Within r2SCAN with HSE06 band edges, the point defect P_Si in Ca4Al2Si2O11 [C2] (in the growth regime where the defect forms most readily) is found to have a midgap formation energy of 0.50 eV. Within r2SCAN with HSE06 band edges, the point defect H_i in Cd3BeS4 [I-42m] (in the growth regime where the defect forms most readily) is found to have a midgap formation energy of 1.45 eV. Ho on Cu's site in Cu2B2SeS3 [C2] (in the growth that favours it most) was studied in r2SCAN with HSE06 band edges (remark: further charges may be stable), where its midgap formation energy equals 4.81 eV. The point defect Br_Se in cristobalite-like GeSe2 [I-42d] (in the growth regime where the defect forms most readily) was studied in r2SCAN+rVV10 with HSE06 band edges (remark: further charges may be stable), where its midgap formation energy equals 1.23 eV. Se vacancy in YBiSe3 [P21/m] (site 2e at 0.75 0.25 -0.02, in the growth that favours it most) was studied in r2SCAN+rVV10 with HSE06 band edges (remark: further charges may be stable), where its midgap formation energy equals 0.93 eV. The point defect S_O in LiNbO2 [R3m] (Wyckoff site 3a, (x, y, z) = (0, 0, 0.42), atomic chemical potentials minimizing the defect formation energy) was studied in r2SCAN with HSE06 band edges (remark: further charges may be stable), where its midgap formation energy equals 1.61 eV. The point defect Ba_Rb in Rb2Hg3S4 [Ibam] (in the growth regime where the defect forms most readily) was studied in r2SCAN+rVV10 with HSE06 band edges, where its midgap formation energy equals 0.42 eV. The point defect V_In in Rb6InP3S14 [C2/c] (in the growth regime where the defect forms most readily) was studied in r2SCAN+rVV10 with HSE06 band edges, where its midgap formation energy equals 0.52 eV. F on O's site in ε-Bi2O3 [Pccn] (site 4c at 0.25 0.25 0.49, in the growth that favours it most) was studied in r2SCAN with HSE06 band edges, where its midgap formation energy equals -0.33 eV. Within r2SCAN with HSE06 band edges, the point defect O_i in beta-Mg2P2O7 (in the growth regime where the defect forms most readily) is found to have a midgap formation energy of 1.57 eV. Within r2SCAN with HSE06 band edges, Pm on Cu's site in Cu2SiSe3 [Cc] (site 4a at 0 0.09 0, in the growth that favours it most) (remark: further charges may be stable) is found to have a midgap formation energy of 3.21 eV. Within r2SCAN+rVV10 with HSE06 band edges, Hf vacancy in 1T-HfS2 [P-3m1] (in the growth that favours it most) is found to have a midgap formation energy of 3.36 eV.